CaAl2Si2-type BaMg2As2 (space group P-3m1, #164) by HSE06@PBE -> calculated band gap 1.73 eV